Computed values

Q: What does HSE06 give for Ru5NiTi (P4/mmm)?
A: The DOS near E_F (about ±0.2 eV) is 0.828 states/eV per atom.

Task: estimate the r²SCAN result for InLa3Ge2 (Immm).
Answer: La 5d orbital occupancy per atom 2.1, E_F-referenced center of mass of the occupied La 5d partial DOS -1.84 eV, La 4f orbital occupancy per atom 0.1, E_F-referenced center of mass of the occupied La 4f partial DOS -1.19 eV, In 5s orbital occupancy per atom 1.2 and E_F-referenced center of mass of the occupied In 5s partial DOS -5.20 eV

Q: What does r2SCAN+U shifted to the HSE06 gap give for PdMn2Na2O6 (C2/m)?
A: The refractive index in the long-wavelength limit is 2.18, the high-frequency dielectric constant ε_∞ is 4.77, the refractive index at 589 nm is 2.32, the birefringence in the long-wavelength limit is 0.399, the birefringence at 589 nm is 0.460 and the photon energy hν at the 1 per micron onset of direct absorption is 2.69 eV.

Q: What does r2SCAN+rVV10 give for ZnFrBr3 (C2/m)?
A: The Fr-site V_zz is 7.84 ×10²¹ V/m², the EFG asymmetry parameter η at the Fr site is 0.53, the Zn-site V_zz is 3.53 ×10²¹ V/m², the EFG asymmetry parameter η at the Zn site is 0.81, the magnitude of the Zn quadrupole coupling constant is 10.4 MHz and the maximum zinc nuclear quadrupole resonance (NQR) frequency is 2.84 MHz.

Task: estimate the r²SCAN result for GaPtTi2 (P4/mmm).
Answer: Ti-site V_zz -2.83 ×10²¹ V/m², EFG asymmetry parameter η at the Ti site 0.01, magnitude of the Ti quadrupole coupling constant 16.9 MHz, maximum titanium nuclear quadrupole resonance (NQR) frequency 3.62 MHz, Ga-site V_zz -6.08 ×10²¹ V/m² and EFG asymmetry parameter η at the Ga site 0.00

Q: What does PBEsol give for MnCuCl3I (P1)?
A: The volume is 29.4 Å^3/atom.

Q: What does HSE06 give for Pb3O4 (Pbam)?
A: The theoretical min. direct gap is 2.57 eV.

Task: estimate the r2SCAN+U result for MoLuRa2O6 (Immm).
Answer: largest spin magnetic moment in an atom-centered sphere 0.55 Bohr magnetons

Q: What does r2SCAN+SOC give for holes in HgZnS2 (Cm) (remark: The undoped crystal's own electrons and holes change the coefficient by 10 μV/K or more up to 10¹⁸ per cm³ at 900 K, and the second set's often at heavier doping and lower temperature too. Those values hang on the gap, and on giving electrons and holes the same relaxation time. r2SCAN usually makes a gap too narrow. HSE06 gives these bands a gap of 1.52 eV)?
A: The max. power factor/τ (Seebeck magnitude ≥ 100 μV/K, T = 300 K) is 8.6 ×10¹⁰ W/(m K² s).

Task: estimate the r²SCAN result for Ta2Mo9 (C2/m).
Answer: closest Mo–Mo contact distance 2.71 Å and closest Ta–Mo contact distance 2.77 Å

Task: estimate the r²SCAN result for AuPtLaCa (Amm2).
Answer: abs. cross section per particle volume (small sphere in water, 400–700 nm) 19 μm²/μm³ and abs. cross section per particle volume (small sphere in water, 700–1350 nm) 8.8 μm²/μm³

Task: estimate the r2SCAN+U shifted to the HSE06 gap result for Fe2Ca3O6 (I4/mmm).
Answer: n_o(589 nm) 2.15 and refractive index along the c axis at 589 nm 2.04

Task: estimate the r²SCAN result for amorphous (SiO2)0.513(Al2O3)0.194(SrO)0.238(Y2O3)0.056 (remark: a learned potential made the glass).
Answer: ΔE_form -3.168 eV per atom

Q: What does a dielectric-dependent hybrid+SOC give for the β-Al0.75In0.5Ga0.75O3/β-Al0.5In0.25Ga1.25O3 interface, pseudomorphic on β-Al0.75In0.5Ga0.75O3(001) (remark: this method failed a lab check: barrier for holes)?
A: The VBO (β-Al0.75In0.5Ga0.75O3 relative to β-Al0.5In0.25Ga1.25O3) is -0.032 eV.

Q: What does r2SCAN+rVV10 with HSE06 band edges give for a S_O center in epsilon-molybdenum(VI) oxide (Wyckoff position 2e at (0.6, 0.25, 0.18), chemical potentials fixed by the host's decomposition products)?
A: The charge-state +4 formation energy (E_F at the VB maximum) is -3.22 eV, the charge-state +3 formation energy (E_F at the VB maximum) is -1.75 eV, the charge-state +1 formation energy (E_F at the VB maximum) is 3.47 eV, the charge-state 0 formation energy (E_F at the VB maximum) is 5.83 eV and the charge-state -1 formation energy (E_F at the VB maximum) is 8.57 eV.

Q: What does r²SCAN give for Al5Fe6 (C2/m)?
A: The single-crystal elastic constant C44 is 84.8 GPa, the single-crystal elastic constant C55 is 81.9 GPa, the single-crystal elastic constant C66 is 80.1 GPa, the single-crystal elastic constant C15 is 3.7 GPa, the single-crystal elastic constant C25 is 1.4 GPa and the single-crystal elastic constant C35 is -10.3 GPa.

Q: What does r2SCAN+U give for szmikite (MnSO4·H2O)?
A: The maximum phonon wavenumber is 3451 cm^-1, the highest zone-centre LO frequency is 3450 cm^-1, the average phonon frequency ⟨ω⟩ is 742 cm^-1, the θ_D (from mean phonon frequency) is 1423 K, the largest gap in the phonon spectrum is 1739 cm^-1 and the E_ZPE is 138.0 meV/atom.

Q: What does r²SCAN give for Ca5LaIn6 (Cmmm)?
A: The plasma frequency ω_p is 4.48 eV, the Fermi velocity v_F (rms) is 7.06 ×10⁵ m/s, the ρ·λ is 18.1 ×10⁻¹⁶ Ω m², the lowest plasma frequency ω_p is 4.16 eV, the Drude plasma energy (maximum over directions) is 4.77 eV and the ρ_0λ along the best axis is 15.9 ×10⁻¹⁶ Ω m².

Task: estimate the PBEsol result for ZrScTi2Ni8In4 (I4/mmm).
Answer: E_f -0.43 eV per atom

Q: What does r²SCAN give for UAgLi2Se4 (P2/m)?
A: The 4d-projected local density of states at the Fermi level per eV per silver atom is 0.33, the 6d-projected local density of states at the Fermi level per eV per uranium atom is 0.10, the 5f-projected local density of states at the Fermi level per eV per uranium atom is 1.30 and the 4p-projected local density of states at the Fermi level per eV per selenium atom is 0.39.

Task: estimate the r2SCAN+rVV10 result for C12H14I2N2O8 (P-1).
Answer: magnitude of the I quadrupole coupling constant 14.1 MHz and maximum iodine nuclear quadrupole resonance (NQR) frequency 3.81 MHz

Task: estimate the HSE06 result for a (10-14)-oriented NiBa2TeO6 surface (R-3m) (a half-occupied layer of Ba termination above O, from the bulk band edges).
Answer: CBM depth below vacuum 1.07 eV

Q: What does r2SCAN with HSE06 band edges give for Sn vacancy in Ca2Al2Sn2O9 (Pbcn)?
A: The zero-phonon line for electron capture in charge state +1 is 2.86 eV, the relaxation energy E_rel (electron capture, initial charge +1) is 1.34 eV, the avg. phonon energy (e⁻ capture at q = +1) is 54 meV, the lower bound to the Huang-Rhys S factor for electron capture at a centre in charge state +1 is 24.7, the classical NMP barrier (e⁻ capture, initial charge state +1) is 0.43 eV and the peak emission energy E_em for electron capture at charge +1 (if radiative) is 1.51 eV.

Q: What does r²SCAN give for Ga4Pd4Mg3 (Immm)?
A: The closest Pd–Ga contact distance is 2.51 Å and the closest Mg–Pd contact distance is 2.73 Å.